DFT results

SrCaBiCmO6 (P-1) / r²SCAN / net moment: 0.00 μB per formula unit
Sc2Mg2Zn (I4/mmm) / r²SCAN / permittivity at 633 nm (ε1): -9.4 / permittivity at 633 nm (ε2): 18